Calculated properties

According to revPBE, zinc-blende cadmium(II) selenide (space group F-43m) has a cell volume V of 243.6 Å³, a number of atoms in the cell of 8 and a volume per atom of 30.45 Å³. According to PET-MAD-S 1.6 (machine-learned potential), indium telluride (In3Te) (space group R-3m) has a cell volume V (hexagonal axes) of 354.4 Å³ and a number of atoms in the cell of 12. At the PET-OMat-S (machine-learned potential) level, Ge4SSeTe2 (space group Pmm2) shows a cell volume V of 203.2 Å³ and a number of formula units Z of 1. At the HSE06 level, Th2(CN2)N2 (space group P-3m1) shows a cell volume V of 113.9 Å³ and a number of atoms in the cell of 7. At the LDA level, Pb4Sn4S4Te3Se (space group I4/mmm) shows a cell volume V of 876.1 Å³ and a number of formula units Z of 2. According to LDA, rutile germanium oxide (space group P42/mnm) has a cell volume V of 55.20 Å³, a number of formula units Z of 2 and a volume per atom of 9.199 Å³. At the r2SCAN level, lanthanum gold germanide (LaAuGe) (space group I41md) shows a cell volume V (12 atoms) of 290.5 Å³. According to r2SCAN, CdHg3ZnSe5 (space group Imm2) has a cell volume V of 558.5 Å³ and a number of atoms in the cell of 20. According to r2SCAN, CaTi3O6 (space group Ia-3) has a cell volume V (80 atoms) of 916.0 Å³. At the r2SCAN level, calcium silicide (Ca5Si3) (space group I4/mcm) shows a cell volume V (Z = 4) of 862.1 Å³. At the PET-OMAD-S (machine-learned potential) level, ordered Sc0.8Al0.2N (space group C2/m) shows a cell volume V of 211.2 Å³ and a number of atoms in the cell of 20. At the PBEsol level, Hf5C4P (space group Immm) shows a cell volume V (20 atoms) of 265.4 Å³ and a volume per atom of 13.27 Å³. According to r2SCAN+rVV10, LaCoIr intermetallic (space group Imma) has a cell volume V (12 atoms) of 206.5 Å³ and a volume per atom of 17.21 Å³. According to rVV10, hafnium palladium sulfide (HfPdS4) (space group P2/m) has a cell volume V of 125.2 Å³ and a number of formula units Z of 1. According to r2SCAN+rVV10, rubidium copper vanadium telluride (Rb2CuVTe4) (space group Fddd) has a cell volume V of 2204 Å³, a number of formula units Z of 8 and a volume per atom of 34.43 Å³. According to PBEsol, AgAuCu3In intermetallic (space group P3m1) has a cell volume V of 88.03 Å³ and a number of formula units Z of 1. According to r2SCAN, Cu4Mg7PtAl4Se16 (space group P-4) has a cell volume V of 759.0 Å³ and a number of formula units Z of 1. According to HSEsol, Ti2CrMo3 intermetallic (space group R-3m) has a cell volume V (hexagonal axes, 18 atoms) of 275.9 Å³. At the r2SCAN+rVV10 level, C17H12ClNO2 (space group P-1) shows a cell volume V of 636.2 Å³ and a number of formula units Z of 2. At the GFN1-xTB (tight binding) level, Pd8Tl intermetallic (space group I4/mmm) shows a cell volume V (Z = 2) of 297.4 Å³. According to PBEsol, BaPo (barium polonide) (space group Fm-3m) has a cell volume V of 354.3 Å³, a number of atoms in the cell of 8 and a volume per atom of 44.28 Å³. According to PET-MAD-S 1.6 (machine-learned potential), zinc thallium selenide (ZnTl2Se4) (space group I-42m) has a cell volume V (Z = 2) of 400.7 Å³ and a volume per atom of 28.62 Å³. At the r2SCAN level, tantalum molybdenum carbide (TaMoC) (space group C2/m) shows a cell volume V of 157.7 Å³, a number of atoms in the cell of 12 and a volume per atom of 13.14 Å³. At the AM05 level, SrNiZnGe2 (space group I4mm) shows a cell volume V of 186.0 Å³, a number of formula units Z of 2 and a volume per atom of 18.60 Å³. According to PBEsol, cubic tripotassium antimonide has a cell volume V of 579.9 Å³ and a number of formula units Z of 4. According to PET-OMAD-S (machine-learned potential), Ta3Al2 intermetallic (space group P4/mbm) has a cell volume V of 165.8 Å³ and a number of formula units Z of 2. According to PBE, Ba2NbSbO6 (space group R3) has a cell volume V (hexagonal axes, 30 atoms) of 506.4 Å³. At the HSEsol level, cesium silver neodymium bromide (Cs2AgNdBr6) (space group Fm-3m) shows a cell volume V (Z = 4) of 1446 Å³. At the r2SCAN+rVV10 level, potassium chromium zirconium sulfide (KCrZrS4) (space group P2/m) shows a cell volume V of 164.8 Å³ and a number of formula units Z of 1. At the PET-OMat-S (machine-learned potential) level, zinc-blende Sn0.5Ge0.5 shows a cell volume V (8 atoms) of 240.0 Å³ and a volume per atom of 30.00 Å³. According to PBEsol, magnesium thallium selenide (MgTl2Se4) (space group P-42m) has a cell volume V of 200.6 Å³, a number of formula units Z of 1 and a volume per atom of 28.65 Å³. According to r2SCAN+rVV10, C15H13NO2 (space group P-1) has a cell volume V of 554.9 Å³ and a number of formula units Z of 2.